DFT results

DFT (PBEsol) predicts that Hg3BeS2Se2 (space group Cmm2) has a median ħω of optical transitions of 3.326 eV.
HSE06 hybrid DFT gives Tl3BiPu2S6 (space group C2/m, no. 12) a calculated band-gap energy of 1.83 eV.
r2SCAN meta-GGA predicts that Gd2Au5Al10Si2 (space group I4/mmm, no. 139) has a size of the spin moment per gadolinium atom with spin-orbit interaction included of 7.09 μ_B.
HSE06 hybrid DFT gives RbCu2NbSe2S2 (space group Ama2) a calculated minimum direct band gap of 2.58 eV, a calculated band gap including spin-orbit coupling of 2.56 eV, a density of 4.15 g/cm3 and a formation energy ΔE_cp relative to the most competing phases of -4 meV per atom.
DFT (PBEsol) predicts that In3Al2N4As (space group R3m, no. 160) ((10-10) biaxial strain, ε = -2%) has a c-axis length of 42.90 Å, a density of 5.775 g/cm3, an average distance from each atom to its closest neighbor of 2.030 Å, a shortest bond length from In to its first coordination sphere of 2.117 Å, a maximum first-shell bond length around indium of 2.166 Å and an out-of-plane strain normal to (10-10) of 1.899 %.
r2SCAN with HSE06 band edges predicts that C on N's site in Sr2NF (space group Fd-3m) (in the growth that favours it most) (remark: further charges may be stable) has a defect formation energy of the +1 charge state for E_F at the valence band edge of 1.93 eV, a defect formation energy of the 0 charge state for E_F at the valence band edge of 3.01 eV and a defect formation energy of the -1 charge state for E_F at the valence band edge of 5.00 eV.
r2SCAN meta-GGA predicts that Cs16TeF15 (space group Fm-3m, no. 225) has a volume of 26.5 Å^3/atom.
r2SCAN + SOC predicts that V2Co9Ga (space group P4/mmm, no. 123) has a net spin magnetization of 0.71 T.
r2SCAN+U+rVV10 gives FeSCl7 (space group P21/c) an E_hull of 0.0 meV per atom and a density of 2.22 g/cm3.
r2SCAN+rVV10 gives Rb2TiP2 (space group Ibam, no. 72) an average Bader volume per Rb atom of 30.3 Å^3, an average Bader volume per Ti atom of 11.2 Å^3 and an average Bader volume per P atom of 42.2 Å^3.
r2SCAN+U gives Ba3In2NpO9 (space group P-3m1, no. 164) a volume of 15.4 Å^3/atom.
r2SCAN+rVV10 predicts that BaNb7O9(001) grown on orthorhombic BaTiO3(100) (remark: this method failed a lab check: work of separation) has a work of interfacial separation of 3.00 J m⁻².
r2SCAN meta-GGA predicts that Zr4V3Mn5 (space group Amm2, no. 38) has a number of electrons in occupied 4d states per Zr atom of 3.2, an occupied Zr 4d band centre relative to E_F of -1.73 eV, a number of electrons in occupied 3d states per V atom of 3.9, an occupied V 3d band centre relative to E_F of -1.64 eV, a number of electrons in occupied 3d states per Mn atom of 5.7 and an occupied Mn 3d band centre relative to E_F of -2.29 eV.
HSE06 + SOC predicts that n-type carriers in gunningite (ZnSO4·H2O) has a thermopower at 300 K for a doping level of 1e+18 cm⁻³ of -403 μV K⁻¹, a thermopower at 300 K for a doping level of 1e+19 cm⁻³ of -213 μV K⁻¹ and a thermopower at 300 K for a doping level of 1e+20 cm⁻³ of -68 μV K⁻¹.
r2SCAN with HSE06 band edges gives interstitial nitrogen in YAl7N8 (space group Cm, no. 8) (in the growth limit that most favours this defect) a defect formation energy of the 0 charge state for E_F at the valence band edge of 3.86 eV, a defect formation energy of the -1 charge state for E_F at the valence band edge of 6.32 eV, a defect formation energy of the -2 charge state for E_F at the valence band edge of 11.65 eV and a defect formation energy of the -3 charge state for E_F at the valence band edge of 15.07 eV.
r2SCAN+rVV10 gives ScBi2 (space group I4/mmm) an area-normalized exfoliation energy of 38.9 meV Å⁻², an exfoliation energy of 196 meV per atom, a density of states D(E_F) of the free-standing layer of 0.59 per eV per atom, a work function W of the 2D sheet of 3.70 eV and an out-of-plane distance between a layer's outermost nuclei of 2.96 Å.